Computed values

* double perovskite Ba₂DySbO₆, zirconium incorporated on the dysprosium sublattice: r2SCAN with HSE06 band edges number of unpaired non-4f electrons (q = +1) 0.00, number of unpaired non-4f electrons (q = 0) 1, number of unpaired non-4f electrons (q = -1) 0.00
* β-strontium cyanamide, neodymium incorporated on the strontium sublattice: r2SCAN with HSE06 band edges (remark: further charges may be stable) number of unpaired non-4f electrons (q = +1) 0.00, number of unpaired non-4f electrons (q = 0) 1
* rhombohedral HgCd₃Cl₈ in No. 166, promethium incorporated on the mercury sublattice: r2SCAN+rVV10 with HSE06 band edges number of unpaired non-4f electrons (q = +1) 0.00, number of unpaired non-4f electrons (q = 0) 1, number of unpaired non-4f electrons (q = -1) 0.00
* LiTbSe2 in R-3m, Zr on Tb's site: r2SCAN with HSE06 band edges (remark: further charges may be stable) number of unpaired non-4f electrons (q = +1) 0.00, number of unpaired non-4f electrons (q = 0) 1
* tetragonal erbium pyrogermanate in No. 92, erbium vacancy: r2SCAN with HSE06 band edges number of unpaired non-4f electrons (q = -1) 0.00, number of unpaired non-4f electrons (q = -2) 1, number of unpaired non-4f electrons (q = -3) 0.00